compound	space group	case	functional	remark	result
Pb5O4	C2/m	-	r2SCAN+rVV10	-	net magnetic moment μ 0.00 Bohr magnetons per atom
Sc4Bi3Se	#65	-	r2SCAN+rVV10	-	atomic volume 25.1 Å^3/atom
KTl2I3	Immm	-	DFT-HSE06	-	computed Eg 3.29 eV
Ba2Zn2In	#12	-	DFT-r2SCAN	-	Drude plasma energy ħΩ_p 2.30 eV; RMS Fermi velocity 2.97 ×10⁵ m/s; resistivity–mean free path product (ρλ) 30.2 ×10⁻¹⁶ Ω m²; lowest free-carrier plasma energy 2.14 eV; largest principal plasma frequency 2.40 eV; resistivity–mean free path product along the best axis 27.3 ×10⁻¹⁶ Ω m²
Tl4CdF6	#167	-	DFT-r2SCAN	-	computed Eg 3.71 eV
Zr4Pd2N	Fd-3m	-	DFT-r2SCAN	metallic, and in good metals electrons carry most of the heat	Wiedemann–Franz electronic thermal conductivity at 300 K 4.8 W m-1 K-1; K/μ 2.69; longitudinal wave speed cL 5.52 km s⁻¹; shear-wave speed cs 2.75 km s⁻¹; mean sound velocity vm 3.09 km s⁻¹; θ_Debye 355 K; lower limit of lattice thermal conductivity 0.91 W m-1 K-1
Cd2SnGeP4	#82	germanium monovacancy (VGe)	DFT-HSE06	further charges may be stable	(2+/0) defect level above the top of the valence band 0.32 eV; (2+/0) defect level below the bottom of the conduction band 1.08 eV
Y2HfCu4Ge4	#71	-	DFT-r2SCAN	-	bulk modulus K 119 GPa
Si3Ge(210) [diamond structure (310)] covered by BeO(10-10)	-	-	r2SCAN+rVV10 with HSE06 band edges	-	VBO (BeO − Si3Ge) -3.77 eV; CBO (BeO − Si3Ge) 5.00 eV
Pb2TeO5	C2/m	-	DFT-PBEsol	-	bulk modulus K 37 GPa
CaGeBr4	#5	-	r2SCAN+rVV10	-	effective mass of holes in a direction inclined at 19° to [10−1] 0.84 mₑ; effective mass of holes in the b direction 1.2 mₑ; effective mass of holes in a direction inclined at 22° to [101] 2.8 mₑ
CdSe(0001) contacted by Bi	-	-	r2SCAN with HSE06 band edges	this method failed a lab check: a barrier's change between two contacts on one III–V crystal; this method failed a lab check: a barrier's change between two nitrides or other such compounds on Si or Ge	n-type Schottky barrier 0.113 eV; p-type Schottky barrier 1.30 eV
SrBiBS4	#12	(001)-oriented surface, 14.6 Å thick layer	DFT-r2SCAN	-	surface ionization potential (IP) 6.05 eV
Fe2ScOsO8	#65	-	r2SCAN+U	-	net magnetic moment μ 0.00 Bohr magnetons per atom
Sr2PtZn	#160	-	DFT (LDA)	-	atomic volume 30.7 Å^3/atom
CsLiSe	#131	-	DFT-HSE06	without LO-TO splitting	top zone-centre optical mode 174 cm⁻¹